Calculated properties

At the HSE06 level, a substitutionally disordered alloy of ZnAl0.5In1.5Te4 (I-4) shows a calculated electronic band gap E_g with SOC included of 1.63 eV and a calculated band gap bowing parameter of 0.22 eV. According to HSE06, Li_{i} in smithsonite (zinc(II) carbonate) (remark: further charges may be stable) has a (1+/0) defect level above the top of the valence band of 4.64 eV and a (1+/0) defect level below the bottom of the conduction band of 1.19 eV. At the PBEsol level, V_{N} (q = 0) (site 4 of 4) in Ta3Nb2CN4 (P3m1) (40-atom host supercell, chemical potentials taken from the elemental phases) shows an energy of formation of 4.34 eV. According to r2SCAN+rVV10, BaCaBiBr (barium calcium bismuth bromide) (R-3m) has a DOS effective mass m_d* of the conduction band of 1.6 m_0, a CB effective density of states at 300 K of 4.9e+19 cm^-3, an energy separation to the next conduction band of 0.43 eV, a m_h* of 5.3 m_0, a density-of-states mass m_d* for holes of 8.8 m_0 and a N_V (300 K) of 6.5e+20 cm^-3. According to r2SCAN, NiPt3 (C2/m) has a cell volume per atom of 14.4 A^3/atom. At the r2SCAN level, ordered CdS0.25Se0.5Te0.25 (I-42m) shows an E_f of -0.70 eV/atom. According to r2SCAN+rVV10 shifted to the HSE06 gap, Li2PbCeBr8 (lithium lead cerium bromide) (P-1) has a refractive index at 589 nm in a direction 25° from the b axis of 2.14, a refractive index at 589 nm for light polarized at 22° to a of 2.40 and a 589 nm refractive index for polarization 6° off the c-axis of 2.66. According to r2SCAN, BaBiVO5 (barium bismuth vanadium oxide) (P-1) has a highest polar longitudinal optical phonon frequency of 912 1/cm. According to r2SCAN, hafnium germanate (I41/amd) has a 1D u_rms(Hf) at 0 K of 0.027 Å, a 1D u_rms(Ge) at 0 K of 0.032 Å and a 1D u_rms(O) at 0 K of 0.055 Å. At the r2SCAN level, CaY2ZrO6 (calcium yttrium zirconium oxide) (R3) (remark: signs depend on the cell's orientation) shows an EO coefficient r11 of -1.30 pm/V, an EO coefficient r33 of -0.98 pm/V, an EO coefficient r13 of -0.90 pm/V, an EO coefficient r51 of -0.46 pm/V, an EO coefficient r41 of -0.10 pm/V and an EO coefficient r22 of 0.08 pm/V. At the r2SCAN+rVV10 level, TlAgCuBr3 (thallium silver copper bromide) (P21/m) shows a thallium 6s occupation number per atom of 1.9, a thallium 6s band centre (filled states only, valence band top at zero) of -4.49 eV, a thallium 6p occupation number per atom of 0.9, a silver 4d occupation number per atom of 9.9, a silver 4d band centre (filled states only, valence band top at zero) of -2.64 eV and a copper 3d occupation number per atom of 9.8. According to r2SCAN+U, KMo3O6(PO4)2 (P21/m) has an average Bader volume of K of 19.3 Å³, an average Bader volume of Mo of 9.7 Å³, an average Bader volume of P of 2.7 Å³ and an average Bader volume of O of 15.8 Å³.